Calculations on orthorhombic O3 Si1 Zn1 in Cmme (element: Zn, temperature: 1200, vacancies: 2) with PET-MAD, by classical dynamics (remark: perhaps an upper limit) yield a log₁₀ D$_{tr}$ of Zn (or upper bound) at 1200 K for a vacancy fraction of 2% on its sublattice (universal-potential MD) of -6.98 cm²/s.